With DFT (r2SCAN), we obtain for Hf$_{3}$GeAs$_{2}$ (space group Immm) an energy above hull of 46 meV/atom, a cohesive energy of 5.75 eV/atom, a states at Fermi level of 0.40 per eV per atom, an unenhanced Sommerfeld coefficient of 5.64 mJ/(mol K²), a density of 10.62 g/cm³ and a formation energy with spin-orbit coupling of -0.960 eV/atom.
Calculations on the Pd-In compound Pd$_{2}$In (space group Pnma) with DFT (r2SCAN) yield a vibrational entropy (50 K) of 15.9 J/(mol K), a vibrational entropy (100 K) of 47.1 J/(mol K), a vibrational entropy (200 K) of 91.8 J/(mol K), a vibrational entropy (298 K) of 120.3 J/(mol K), a vibrational entropy (600 K) of 171.6 J/(mol K) and a vibrational entropy (1000 K) of 209.7 J/(mol K).